First-principles data

## AlTe (R3m)
r2SCAN+rVV10 and r2SCAN results
electron Frohlich coupling: 0.288
electron polaron binding: 10 meV
electron polaron mass: 0.37 m_e
hole Frohlich coupling: 0.350
hole polaron binding: 13 meV
hole polaron mass: 0.42 m_e

## LiCe$_2$O$_2$S$_2$ (C2/m)
r2SCAN meta-GGA results
theoretical band gap: 0.00 eV

## BaSrZnS$_3$ (Pnma), temperature: 600 K
r2SCAN+rVV10 results
lattice thermal conductivity (a): 1.3 W/(m K)
lattice thermal conductivity (b): 1.6 W/(m K)
lattice thermal conductivity (c): 1.1 W/(m K)

## NaAgRuCl$_6$ (P$\bar{3}$1c)
r2SCAN meta-GGA results
nearest neighbours (Ru–Cl): 2.35 Å
nearest neighbours (Na–Cl): 2.72 Å
nearest neighbours (Ag–Cl): 2.74 Å

## ZnSiO3 (Ibam), holes
r2SCAN+SOC results
remark: The holes are so heavy that they may hop rather than move in bands, which the calculation assumes
Seebeck coefficient at 600 K (doping 1e+18 per cm³): 867 μV/K
Seebeck coefficient at 600 K (doping 1e+19 per cm³): 669 μV/K
Seebeck coefficient at 600 K (doping 1e+20 per cm³): 471 μV/K
Seebeck coefficient at 600 K (doping 1e+21 per cm³): 275 μV/K

## YAgCr2O8 (I-4)
r2SCAN meta-GGA results
electron Frohlich coupling: 2.65
electron polaron binding: 127 meV
electron polaron mass: 3.2 m_e
hole Frohlich coupling: 5.15
hole polaron binding: 257 meV
mean longitudinal polar phonon: 46 meV

## TiMoGe (Pmmn)
r2SCAN meta-GGA results
quadrupole coupling size (Mo): 2.14 MHz
highest NQR line (Mo): 0.612 MHz
field gradient Vzz (Ge): 7.01 ×10²¹ V/m²
field gradient's asymmetry (Ge): 0.32
quadrupole coupling size (Ge): 33.2 MHz
highest NQR line (Ge): 5.49 MHz

## Pd2Ag7 (P-62m), neutral Ag vacancy (13-fold site), 27-atom cell, Ag-rich
r2SCAN meta-GGA results
formation energy: 1.21 eV

## Ni$_4$P$_3$S$_5$ (R3)
r2SCAN meta-GGA results
log moment slope with log volume: 2.86
hydrostatic bulk modulus: 107 GPa

## TlInSe$_2$ (R$\bar{3}$m)
HSE06 hybrid DFT results
theoretical band gap: 0.51 eV
expt.: TlInSe2 (I4/mcm): band gap 1.2 eV (indirect)

## SnGe$_3$Te$_4$ (Pmn2$_1$)
r2SCAN+rVV10 results
volume: 28.5 Å³ per atom

## InGa$_4$P$_2$As$_3$ (R3m), +2.4% (0001) biaxial strain
HSE06 hybrid DFT results
lowest optical phonon at the zone centre (negative if imaginary): 44.83 cm⁻¹

## CsGeSb (P3m1)
r2SCAN+rVV10 results
electron density of states mass: 0.75 m_e
effective density of conduction states at 300 K: 1.6e+19 per cm³
distance to the next conduction band: 1.33 eV
hole mass: 0.19 m_e
hole density of states mass: 0.67 m_e
effective density of valence states at 300 K: 1.4e+19 per cm³

## Sr$_3$InAlSi$_2$ (Imm2)
r2SCAN meta-GGA results
field gradient Vzz (In): -6.14 ×10²¹ V/m²
field gradient's asymmetry (In): 0.76
quadrupole coupling size (In): 115 MHz
highest NQR line (In): 18.2 MHz
field gradient Vzz (Al): 0.76 ×10²¹ V/m²
field gradient's asymmetry (Al): 0.03

## B2 YIr
r2SCAN meta-GGA results
bulk modulus: 137 GPa

## C10H10Cl2Cr2N2O6 (P21/c)
r2SCAN+rVV10 results
mean Bader charge (N): -1.35 e
mean Bader charge (H): 0.23 e
mean Bader charge (Cr): 2.09 e
mean Bader charge (C): 0.22 e
mean Bader charge (O): -0.81 e
mean Bader charge (Cl): -0.54 e